Simulation summary

CrMnRuAs in F-43m was studied in BEEF-vdW (remark: another spin order may be lower), where its total magnetic moment equals 6.34 μB/formula unit.
tetragonal FePd<sub>4</sub>Pt<sub>3</sub> in I4/mmm, tetragonal was studied in DFT-PBEsol (remark: another spin order may be lower), where its total magnetic moment equals 4.95 μB/formula unit.
rhombohedral Al<sub>2</sub>C<sub>3</sub>Nb<sub>5</sub> in R-3m, rhombohedral was studied in DFT-r2SCAN, where its total magnetic moment equals 0.00 μB/formula unit.
cubic BaBiCeNaO<sub>6</sub> in F-43m, cubic was studied in DFT-r2SCAN, where its total magnetic moment equals 0.00 μB/formula unit.
Within DFT-r2SCAN, orthorhombic NPrRh<sub>2</sub>Sb in Cmcm, orthorhombic (remark: 4f moments left out) is found to have a total magnetic moment of 0.00 μB/formula unit.
Within r2SCAN+rVV10, Li4VCO6 in C2 (remark: another spin order may be lower) is found to have a total magnetic moment of 1.00 μB/formula unit.
Li2Ca5Si4S8 in P-3m1 was studied in r2SCAN+rVV10, where its total magnetic moment equals 0.00 μB/formula unit.
Within HISS, V2TiWS8 in Pmm2 (remark: another spin order may be lower) is found to have a total magnetic moment of 2.00 μB/formula unit.
Within DFT (LDA), MnNi4Cu3 in P4/mmm (remark: another spin order may be lower) is found to have a total magnetic moment of 3.07 μB/formula unit.
Within r2SCANh, trigonal Au<sub>3</sub>RbSe<sub>2</sub> in P-3m1, trigonal is found to have a total magnetic moment of 0.00 μB/formula unit.
Within DFT-r2SCAN, Zn3Al2Se6 in R3 is found to have a total magnetic moment of 0.00 μB/formula unit.
Within DFT-r2SCAN, hexagonal SSc in P6<sub>3</sub>/mmc, hexagonal is found to have a total magnetic moment of 0.00 μB/formula unit.
Mn2Ni in Immm was studied in DFT-r2SCAN, where its total magnetic moment equals 0.00 μB/formula unit.
Within DFT (LDA), L11 CoPt in R-3m, rhombohedral is found to have a total magnetic moment of 2.12 μB/formula unit.
MnFePtNi5 in Amm2 was studied in DFT-PBE (remark: another spin order may be lower), where its total magnetic moment equals 9.95 μB/formula unit.
trigonal Co<sub>2</sub>MnPb<sub>2</sub>Ru in P-3m1, trigonal was studied in DFT-PBEsol (remark: another spin order may be lower), where its total magnetic moment equals 5.55 μB/formula unit.